DFT results

According to r2SCAN with HSE06 band edges, Ca-site La in monoclinic CaBi$_{2}$O$_{4}$ (#15) (8f lattice site located at 0.05, 0.1, 0.42) has a unpaired electrons (charge +1) of 0.00, a unpaired electrons (charge 0) of 1 and a unpaired electrons (charge -1) of 0.00. According to DFT (r2SCAN), monoclinic Y$_{5}$CuS$_{4}$ (#12) has a permittivity at 633 nm (ε1) of -4.9 and a permittivity at 633 nm (ε2) of 8.7. According to WC, Y2GaAg (Fm-3m) has a density of states within about 0.2 eV of the Fermi level of 0.826 states/eV per atom and a mean Fermi velocity of 2.458 10⁵ m/s. According to hybrid DFT (HSE06), monoclinic ordered Ba$_{0.75}$Ca$_{0.25}$ZnGe (#12) has a volume of 26.6 Å³/atom. At the hybrid DFT (HSE06) level, trigonal Tl$_{3}$Sc(PO$_{4}$)$_{2}$ (#164) shows a theoretical band gap of 4.62 eV. According to hybrid DFT (HSE06), substitutional Mg paired with substitutional S in cubic diamond (C) has a net spin moment (charge +1) of 1 μB, a net spin moment (charge 0) of 0 μB and a net spin moment (charge -2) of 0 μB. According to r2SCAN+rVV10 with HSE06 band edges, a film of RuAl(110) on ThO$_{2}$(111) has an electron barrier of 2.25 eV. At the DFT (r2SCAN) level, Ti5RuRh4 (P4/mmm) shows a unscreened plasma energy of free electrons of 5.08 eV, a least unscreened plasma energy over polarisations of 3.72 eV, a lowest plasmon of 10.86 eV, a sunlight absorbed by an opaque piece of 44 %, a daylight through a 10 nm film of 26 % and a width of hyperbolic range of 0.00 eV.